First-principles data

* MgNb2O6 (Pbcn), (010) surface, ending in 6 O over Mg: DFT (r2SCAN) surface energy 1.06 J m-2
* Li7MgCu4Ge4 (P-43m), (221) surface: DFT-PBEsol surface energy 1.10 J m-2
* Fr2Na3Br5(010) slab (C2/m), 7.0 Å film: rMS-RPBEl (remark: doubtful: it includes the strain energy of another functional's geometry) surface energy 0.14 J m-2
* Y2Ir2Ge(001) slab (Immm): DFT (r2SCAN) surface energy 1.19 J m-2
* vanadium(II) fluoride(001) slab (Pbcn): DFT (r2SCAN) surface energy 0.93 J m-2
* Ti2Mo2C3 (C2/m), (001) surface: DFT (r2SCAN) surface energy 2.58 J m-2
* iron(II) oxide(11-1) slab (I4/mmm): r²SCAN+U+rVV10 surface energy 0.98 J m-2
* Cu2Ga4Te7(001) slab (C2): r²SCAN+rVV10 surface energy 0.44 J m-2
* FeB-type zirconium monogermanide(211) slab: DFT (r2SCAN) surface energy 1.49 J m-2
* K2TlP7(111) slab (Cc): r²SCAN+rVV10 surface energy 0.32 J m-2
* Zn2SnSiN4 (Pna21), (100) surface: r²SCAN+rVV10 surface energy 1.96 J m-2
* Mo3Re4Al(321) slab (Im-3m): DFT-PBEsol surface energy 3.32 J m-2
* titanium monoboride(112) slab (Pnma): DFT (r2SCAN) surface energy 3.31 J m-2
* Ba5Bi2O2(10-1) slab (Cc): r²SCAN+rVV10 (remark: perhaps lowered by a distortion) surface energy 0.61 J m-2
* Zr3MoSi4O16(010) slab (Pmm2): DFT (r2SCAN) surface energy 1.01 J m-2
* Mg2ZrSn2Se8 (P212121), (010) surface: DFT (r2SCAN) surface energy 0.23 J m-2
* iridium diboride(100) slab (Pmmn), 7.8 Å film: DFT (r2SCAN) surface energy 1.92 J m-2
* Mo2OF4(11-1) slab (Cc): r²SCAN+U surface energy 0.87 J m-2
* trirutile Ta2VO6(110) slab: DFT (r2SCAN) surface energy 1.15 J m-2
* Cu2ZnBSe3Br(010) slab (Pmn21): DFT (r2SCAN) surface energy 0.23 J m-2
* CaLa2Te4(001) slab (I-42d): r²SCAN+rVV10 surface energy 0.68 J m-2
* Pt4InSn3(21-30) slab (P63/mmc): DFT (r2SCAN) surface energy 1.15 J m-2
* MgFeTi4O10(100) slab (Amm2): DFT (r2SCAN) surface energy 0.92 J m-2
* AgMgInSe3(001) slab (Cm): r²SCAN+rVV10 surface energy 0.55 J m-2
* Gd2Mo2C3 (C2/m), (001) surface, ending in Mo over C: DFT (r2SCAN) surface energy 1.66 J m-2
* Pr2CuGa7(100) slab (P4mm): DFT (r2SCAN) surface energy 0.89 J m-2
* Ta7Ir6(10-11) slab (R-3m), 4.5 Å film: DFT-PBEsol surface energy 3.10 J m-2
* B20 CoGe (P213), (110) surface: DFT (r2SCAN) surface energy 1.18 J m-2
* ZrPt (Cmcm), (010) surface, ending in Zr over Pt: DFT (r2SCAN) surface energy 1.73 J m-2
* Au5Cu4Ge(101) slab (P4/mmm), 6.1 Å film: hybrid DFT (HSE06) (remark: doubtful: it includes the strain energy of another functional's geometry) surface energy 0.95 J m-2
* RbNiBr3 (P63/mmc), (11-20) surface, ending in Br over RbNiBr: r²SCAN+U+rVV10 surface energy 0.26 J m-2
* Sr5N2S2 (C2/m), (110) surface, 13.4 Å film: DFT (r2SCAN) surface energy 0.69 J m-2